First-principles data

formula  space group  case  functional  theoretical band gap [eV]
Fe2O(PO4)  C2/c  -  HSE  0.82
Sr$_2$GdSbO$_6$  #14  -  HSE  5.61
TiNb$_3$Co$_7$Cu  #160  -1.5% [11-20] uniaxial strain  GGA-PBEsol  0.00
CsRb$_2$LuTe$_3$  #12  -  HSEsol  2.93